Calculated properties

## L12 Ni3Fe
r2SCAN+rVV10 results
net moment: 5.29 μB/formula unit